First-principles data

When La4Sn2Bi (I-42d, tetragonal) is calculated with r2SCAN, the unit-cell volume (Z = 4) is 959.0 Å³.